DFT results

r2SCAN+rVV10 run on Ag1 Eu1 Ra1 S3 (space group C2/m, monoclinic), 151Eu Mössbauer spectroscopy finished: Eu Mössbauer isomer shift with respect to EuF₃ = -4.1 mm/s